Simulation summary

| Compound | Theory | Remark | κ<sub>min</sub> (Cahill-Pohl, 300 K) [W m-1 K-1] | High-temperature amorphous limit of thermal conductivity (Cahill–Pohl) [W m-1 K-1] | Longitudinal sound speed c<sub>L</sub> [km/s] | Transverse elastic wave velocity [km/s] |
|---|---|---|---|---|---|---|
| a-TiTaBaO<sub>x</sub> (Ti:Ta:Ba = 45:38:17) | r2SCAN+rVV10 | a learned potential made the glass | 0.79 | 0.86 | 4.26 | 2.28 |
| amorphous Si28Te72 | r2SCAN+rVV10 | a learned potential made the glass; its conductivities tend to be high | 0.22 | 0.22 | 2.10 | 1.14 |
| a-Sn–Ge–Se (10 at.% Sn, 26 at.% Ge and 64 at.% Se) | r2SCAN+rVV10 | a learned potential made the glass; its conductivities tend to be high | 0.27 | 0.27 | 2.25 | 1.21 |
| amorphous Si54Mg26Ti20 oxide | r2SCAN+rVV10 | a learned potential made the glass | 1.1 | 1.3 | 6.18 | 3.50 |
| a-Ge–Sb–Te–Se (12 at.% Ge, 19 at.% Sb, 28 at.% Te and 41 at.% Se) | r2SCAN+rVV10 | a learned potential made the glass; its conductivities tend to be high | 0.24 | 0.24 | 2.15 | 1.14 |
| a-As–Te (22 at.% As and 78 at.% Te) | r2SCAN+rVV10 | a learned potential made the glass; its conductivities tend to be high | 0.23 | 0.23 | 2.14 | 1.14 |
| amorphous Hf74Ta18Ge8 oxide | r2SCAN+rVV10 | a learned potential made the glass | 0.88 | 0.96 | 4.59 | 2.41 |
| amorphous B49H30N21 at 2.272 g/cm³ | r2SCAN+rVV10 | a learned potential made the glass | 2.0 | 4.2 | 11.9 | 6.99 |